DFT results

1. magnetite (iron(II,III) oxide) in Fd-3m: HSE06+D3 (remark: D3 may have made this false) total magnetic moment 4.00 μB per formula unit
2. CoTi(SO4)3 in Cc: r2SCAN+U total magnetic moment 0.00 μB per formula unit
3. Pt2NiGe in I4/mcm: r2SCAN meta-GGA total magnetic moment 0.00 μB per formula unit
4. MgFeHfVO6 in R3: r2SCAN+U total magnetic moment 3.0 μB per formula unit
5. InSnNb2S4 in P3m1: r2SCAN+rVV10 total magnetic moment 0.00 μB per formula unit
6. Zn3MnO4 in Pmmm: TASK total magnetic moment 0.00 μB per formula unit
7. LaY3O6 in Ia-3: HSE06 hybrid DFT total magnetic moment 0.00 μB per formula unit
8. Co2NiAl in P4/mmm: HSE06 hybrid DFT (remark: other calculations of this phase find no net moment) total magnetic moment 3.49 μB per formula unit
9. Cs3AgSn4 in Imm2: r2SCAN meta-GGA total magnetic moment 0.00 μB per formula unit
10. LaSiBO5 in P2_1/c: HSE06 hybrid DFT total magnetic moment 0.00 μB per formula unit
11. Pb3Fe10SnO20 in C2/m: r2SCAN+U total magnetic moment 0.00 μB per formula unit
12. VZrS2Te2 in P-6m2: rVV10 (remark: another spin order may be lower) total magnetic moment 0.60 μB per formula unit
13. V3Ge2Si4 in I4/mmm: r2SCAN meta-GGA total magnetic moment 0.00 μB per formula unit
14. NaPH2S4 in P2_1: r2SCAN meta-GGA total magnetic moment 0.00 μB per formula unit
15. Fe2SnSi in P-6m2: DFT-LDA (remark: another spin order may be lower) total magnetic moment 2.04 μB per formula unit
16. Sr2SnRuO6 in C2/m: DFT (PBEsol) (remark: another spin order may be lower) total magnetic moment 2.0 μB per formula unit
17. MoB2S4 in R3: r2SCAN+rVV10 total magnetic moment 0.00 μB per formula unit
18. Na2MnScS4 in P2/m: r2SCAN meta-GGA total magnetic moment 4.0 μB per formula unit
19. Na2La14Ge7Te8 in C2/m: r2SCAN meta-GGA total magnetic moment 0.00 μB per formula unit
20. SrNi2P2 in Immm: DFT (PBE) total magnetic moment 0.00 μB per formula unit
21. LaPdCd4 in Cmcm: DFT (PBE) total magnetic moment 0.00 μB per formula unit
22. Cs4CdNi3F12 in R-3m: DFT (PBEsol) (remark: other calculations of this phase find no net moment) total magnetic moment 6.0 μB per formula unit
23. TiBiFe2O6 in R3: rSCAN total magnetic moment 0.04 μB per formula unit
24. Hf6N5 in C2/m: r2SCAN meta-GGA total magnetic moment 0.00 μB per formula unit
25. Lu2Mn17C3 in R-3m: DFT (PBE) (remark: another spin order may be lower) total magnetic moment 4.0 μB per formula unit
26. Ta2V3Os in R-3m: r2SCAN meta-GGA total magnetic moment 0.00 μB per formula unit
27. V6Mo5Ru in Immm: r2SCAN meta-GGA total magnetic moment 0.00 μB per formula unit
28. Eu2Pd5AlSi4 in Pmmm: PBE+U (remark: another spin order may be lower) total magnetic moment 14.10 μB per formula unit
29. Bi2ZrO5 in Fdd2: r2SCAN+rVV10 total magnetic moment 0.00 μB per formula unit
30. MnScO3 in R3: r2SCAN+U total magnetic moment 1.0 μB per formula unit
31. C15 SrIr2: r2SCAN meta-GGA total magnetic moment 0.5 μB per formula unit
32. BaBe3O4 in P6_322: r2SCAN meta-GGA total magnetic moment 0.00 μB per formula unit